Simulation summary

According to r²SCAN+U, MnTaVO6 in P-31c has a pressure derivative of the band gap of -40.8 meV/GPa, a theoretical band gap volume deformation potential of 4.92 eV, a theoretical direct band gap deformation potential ∂E_g,dir/∂ln V of 4.98 eV, a d ln M/d ln V of 0.18 and a bulk modulus of 121 GPa.